As34Ge23S19.4Se23.6 glass; HSE06 (remark: a learned potential made the glass); calculated gap without tail states: 1.933 eV